[SOGGA11] orthorhombic Cd1 Hg2 S2 Se1 [Cmc2_1]: calculated direct band gap = 0.773 eV
[r2SCAN with HSE06 band edges] orthorhombic barium dititanate [Pnma], titanium-site vacancy (V_Ti), Wyckoff 4c, x = 0.15, y = 0.25, z = 0.59, in the chemical potential limit that most favors the defect: charge-state -2 formation energy (EF at the VB maximum) = 9.13 eV, charge-state -3 formation energy (EF at the VB maximum) = 11.74 eV, charge-state -4 formation energy (EF at the VB maximum) = 14.38 eV
[DFT-r2SCAN] orthorhombic Ba3 N3 Ru1 [Cmcm]: formation energy from the elements = -0.63 eV per atom
[DFT-r2SCAN] trigonal Ag1 Ba1 F6 Rh1 [P312]: atomic volume = 17.5 Å^3/atom
[r2SCAN+rVV10] trigonal Br7 Ce3 Cl1 [P3m1]: formation energy from the elements = -2.11 eV per atom
[r2SCAN+SOC] monoclinic In3 N2 P1 Sc6 [C2/m]: atomic volume = 18.6 Å^3/atom
[DFT-r2SCAN] Zr5In6 [Immm]: number of electrons in occupied 4d states per Zr atom = 3.2, occupied Zr 4d band center relative to the Fermi level = -1.63 eV, number of electrons in occupied 5s states per In atom = 1.1, occupied In 5s band center relative to the Fermi level = -6.10 eV, number of electrons in occupied 5p states per In atom = 2.2, occupied In 5p band center relative to the Fermi level = -2.80 eV
[DFT-HSE06] OsOCl2 [Immm]: calculated monolayer bandgap Eg = 1.96 eV
[r2SCAN+rVV10] triclinic C15H18N2O3 [P-1]: calculated band-gap energy = 1.59 eV
[DD-r2SCANH] tetragonal Ge1 Mg1 S4 Zn1 [I-4], -1.2% axial strain in the [110] direction: calculated band-gap energy = 4.15 eV
[AM05] SnGeO4 [P21212]: calculated band-gap energy = 1.56 eV
[DFT-HSE06] monoclinic Ce1 N3 Pu1 Sr1 [P2_1/m]: calculated direct gap Eg^dir = 0.94 eV
[CAM-B3LYP] monoclinic Li2 Na2 O4 Sn1 [C2/m], +1.5% axial strain in the [100] direction: calculated direct band gap = 6.824 eV
[SevenNet-0 (machine-learned potential)] Ba2Cu3O5 [Cmmm]: formation energy from the elements = -1.45 eV per atom
[DFT-r2SCAN] orthorhombic Co2 Cr1 Ti3 [Cmmm]: ε″ (interband, 3 eV) = 24, ε″ (interband, 5 eV) = 9.6
[r2SCAN+rVV10] LiBiI4 [P2/m]: elastic stiffness constant C44 = 6.6 GPa, elastic stiffness constant C55 = 4.1 GPa, elastic stiffness constant C66 = 10.6 GPa, elastic stiffness constant C15 = 1.2 GPa, elastic stiffness constant C25 = -1.3 GPa, elastic stiffness constant C35 = -0.7 GPa
[DFT-r2SCAN] orthorhombic Ac1 Co1 Sn2 [Cmcm]: Ac-6d N(EF) per eV per Ac atom = 0.25, Ac-5f N(EF) per eV per Ac atom = 0.054, Co-3d N(EF) per eV per Co atom = 0.60, Sn-5s N(EF) per eV per Sn atom = 0.019, Sn-5p N(EF) per eV per Sn atom = 0.11
[DFT-r2SCAN] YNi4Ga8 [I4/mmm]: Y-4d N(EF) per eV per Y atom = 0.52, Ni-3d N(EF) per eV per Ni atom = 0.47, Ga-4s N(EF) per eV per Ga atom = 0.044, Ga-4p N(EF) per eV per Ga atom = 0.16
[r2SCAN+rVV10] tetragonal Br1 Cl1 Na2 [P-4m2]: atomic volume = 31.4 Å^3/atom
[G0W0+BSE] Rb2CaH4 [I4/mmm]: Eb (lowest direct exciton) = 0.929 eV, photon energy of the first optically allowed exciton resonance = 5.372 eV, RI at 589 nm (incl. excitons) = 1.730
[r2SCAN+rVV10] Ag(001)/ZrO2(101) (tetragonal zirconia structure) interface (remark: this method failed a lab check: a work of adhesion's change between two substrates): W_sep = 0.72 J/m2, Wad (capped at 2γ_metal) = 0.72 J/m2, θc = 116 degrees; vs measured: Ag on ZrO2: work of adhesion 0.43 J/m² (liquid metal)
[DFT-r2SCAN] triclinic Au1 Cu1 Ga1 In1 Se2 Te2 [P1] (remark: doubtful: the gap is so narrow that the bands may be inverted): mh* (harmonic average over directions) = 0.133 m₀
[r2SCAN+rVV10 shifted to the HSE06 gap] orthorhombic boron thiophosphate [P222]: real part of the refractive index for E ∥ a at 589 nm = 2.33, index of refraction along b at a wavelength of 589 nm = 2.32, nc(589 nm) = 2.19
[DFT-r2SCAN] hexagonal Ag1 In3 Pd1 Pt1 Y3 [P-6]: Y-4d N(EF) per eV per Y atom = 0.68, Pd-4d N(EF) per eV per Pd atom = 0.11, Pt-5d N(EF) per eV per Pt atom = 0.17, Ag-4d N(EF) per eV per Ag atom = 0.042, In-5s N(EF) per eV per In atom = 0.030, In-5p N(EF) per eV per In atom = 0.44
[DFT-r2SCAN] tetragonal Cd1 Cl4 Cu2 [P-42m]: electron mass m* in the basal (ab) plane = 0.37 m₀, electron effective mass along c = 0.38 m₀
[DFT-r2SCAN] Tutton salt Cs2Mg(SeO4)2·6H2O: electric field gradient Vzz at Cs = 3.94 ×10²¹ V/m², Cs quadrupolar asymmetry parameter ηQ = 0.21, modulus of the cesium nuclear quadrupole coupling e²Qq/h = 0.327 MHz, highest pure quadrupole resonance frequency of cesium = 0.070 MHz, electric field gradient Vzz at Mg = -0.81 ×10²¹ V/m², Mg quadrupolar asymmetry parameter ηQ = 0.55
[DFT-r2SCAN] monoclinic La4 N1 Pd2 [C2/m]: formation energy from the elements = -0.89 eV per atom
[r2SCAN+U] triclinic Fe2 Ni1 O24 P6 V3 [P1]: effective mass of electrons = 33.00 m₀
[DFT-r2SCAN] rhombohedral Au1 Mg4 Pd1 Rh2 [R-3m]: Drude plasma frequency = 5.26 eV, rms electron group velocity at EF = 9.75 ×10⁵ m/s, ρλ = 18.3 ×10⁻¹⁶ Ω m², ħω_p,min = 5.23 eV, max. plasma freq. = 5.28 eV, resistivity scaling figure of merit ρλ for the best axis = 18.1 ×10⁻¹⁶ Ω m²
[DFT-r2SCAN] WRu3 [Pmm2], (011) surface, ending in Ru over W: work function = 4.52 eV
[DFT-r2SCAN] orthorhombic phosphorus pentoxide [Fdd2]: pressure coefficient of the highest-frequency mode = 0.2 cm-1/GPa, −d ln ω_max/d ln V = 0.01, lowest Grüneisen parameter among modes from 50 cm-1 upward = -0.5, volumetric elastic modulus = 33 GPa; vs measured: P2O5 (amorphous): bulk modulus 25.3 GPa
[DFT-r2SCAN] orthorhombic Au1 Ba3 [Pnma]: Ba-5d N(EF) per eV per Ba atom = 0.92, Au-5d N(EF) per eV per Au atom = 0.027